DFT results

When KBaTiNbO₆ (Pmn2₁) is calculated with r2SCAN, the magnetic moment per formula unit is 0.00 μB.
When WNb2CrN4 (P-3m1) is calculated with LDA (remark: not the ground state), the magnetic moment is 0.00 μB/formula unit.
We ran LDA on MoNiSi (F-43m) (remark: another spin order may be lower) and found that its total spin moment is 1.07 μB per formula unit.
When ScHfSi (P4/nbm) is calculated with r2SCAN (remark: the magnetic order is undecided), the total spin moment per formula unit is 0.8 μB.
We ran r2SCAN+rVV10 on NaYF4 (P3) and found that its net magnetic moment is 0.00 μB per formula unit.
When Pt2OS (P-4m2) is calculated with HSEsol, the net magnetic moment is 0.00 μB/formula unit.
We ran r2SCAN on Sr4Al6O12Te (I-43m) and found that its total magnetic moment per formula unit is 0.00 μB.
We ran r2SCAN+rVV10 on Li₄Ca₄Sb₃As (Pmn2₁) and found that its net magnetic moment is 0.00 μB/formula unit.